First-principles data

According to PBE, t-HfO2 has a volume of the conventional unit cell of 67.72 Å³ and a number of atoms in the cell of 6.